Calculated properties

compound  space group  functional  result
KZnAuSe2  Cmme  optB88-vdW  unit cell volume 532.2 Å³; number of formula units Z 4
rhombohedral Zn6HgS6Se  No. 160  Stillinger-Weber (force field)  cell volume V (hexagonal axes) 878.9 Å³; number of atoms in the cell 42